crystal	symmetry	case	functional	remark	result
SmBS$_3$	Pna2$_1$	-	DFT (r2SCAN)	-	mean phonon frequency (Sm) 99 cm-1; mean phonon frequency (B) 627 cm-1; mean phonon frequency (S) 255 cm-1
zirconium-tantalum-tungsten glass (59 at.% Zr, 36 at.% Ta and 5 at.% W)	-	-	DFT (r2SCAN)	a learned potential made the glass	density 10.064 g/cm³; mean coordination 12.516; mean bond length 3.119 Å; formation energy 0.183 eV/atom
Mg$_2$NiPdAs$_2$	Ibam	-	DFT (r2SCAN)	-	field gradient Vzz (Mg) -1.07 ×10²¹ V/m²; field gradient's asymmetry (Mg) 0.05; quadrupole coupling size (Mg) 5.14 MHz; highest NQR line (Mg) 1.54 MHz; field gradient Vzz (Ni) -3.33 ×10²¹ V/m²; field gradient's asymmetry (Ni) 0.86
ordered Mg$_{0.5}$Hg$_{0.25}$Cd$_{0.25}$Se	I$\bar{4}$2m	-	r2SCAN and r2SCAN+rVV10	signs depend on the cell's orientation	Pockels coefficient (r41) 5.53 pm/V; Pockels coefficient (r63) 4.38 pm/V
Na$_{14}$Mg$_2$Te$_9$	P$\bar{3}$	Na-on-Mg antisite	r2SCAN+rVV10 with HSE06 band edges	further charges may be stable	transition level above valence band (0/-1) 0.99 eV; transition level below conduction band (0/-1) 2.04 eV
ordered Ga$_{0.6}$Al$_{0.4}$P(100) surface	C2	film 4.3 angstroms in thickness	DFT (r2SCAN)	-	surface electron affinity 4.20 eV
Ni(001) on a LaOCl(001) substrate	-	-	r2SCAN+rVV10	this method failed a lab check: a work of adhesion's change between two substrates	work of separation 0.79 J/m²; work of adhesion (at most twice the metal's surface energy) 0.79 J/m²; contact angle 137 degrees
V$_3$SbO$_9$	Cc	-	r2SCAN shifted to the HSE06 gap	-	onset of direct absorption at 1 per μm 3.05 eV; theoretical onset above band gap 0.05 eV; onset of direct absorption at 10 per μm 3.23 eV; direct absorption at 589 nm 0.00 per μm; efficiency of an ideal solar cell 0.5 μm thick by direct absorption 3.9 %
Y$_3$Ag$_2$Ga	P$\bar{3}$m1	-	DFT (r2SCAN)	-	width of hyperbolic range 0.00 eV; mean interband ε2 from 800 to 2500 nm 23
HfZr2Ni2AuZn3	Amm2	-	DFT (r2SCAN)	-	unscreened plasma energy of free electrons 3.55 eV; least unscreened plasma energy over polarisations 2.41 eV; lowest plasmon 14.07 eV; sunlight absorbed by an opaque piece 43 %; daylight through a 10 nm film 16 %; width of hyperbolic range 0.00 eV
Rb$_3$CeTh$_2$Se$_6$	C2/m	-	r2SCAN+rVV10	-	energy of formation -1.84 eV per atom
LuBi3O6	R-3	interstitial Lu	r2SCAN with HSE06 band edges	further charges may be stable	zero phonon line (hole capture at charge +1) 1.74 eV; relaxation energy (hole capture at charge +1) 0.72 eV; mean phonon energy (hole capture at charge +1) 39 meV; classical barrier to nonradiative capture (hole capture at charge +1) 0.36 eV; emission peak if radiative (hole capture at charge +1) 1.01 eV; emission width at 300 K (hole capture at charge +1) 0.50 eV
α-HoSF	-	temperature: 300 K	DFT (r2SCAN)	-	frequency below which heat is carried in 100 nm grains (50%) 84 cm-1; frequency below which heat is carried in 100 nm grains (90%) 254 cm-1
aluminum nitride (AlN)	P4$_2$/mnm	N-on-Al antisite	DD-RSH-CAM	-	transition level above valence band (+2/+1) 1.51 eV; transition level below conduction band (+2/+1) 4.62 eV; transition level above valence band (-1/-2) 3.78 eV; transition level below conduction band (-1/-2) 2.36 eV; transition level above valence band (-2/-3) 4.76 eV; transition level below conduction band (-2/-3) 1.37 eV
MgNiO$_2$	P4/mmm	-	r2SCAN+U	-	energy above hull 0.0 meV/atom; density 5.20 g/cm³
Ti$_4$TaC$_5$	I4/m	-	DFT (r2SCAN)	-	energy of formation -0.97 eV per atom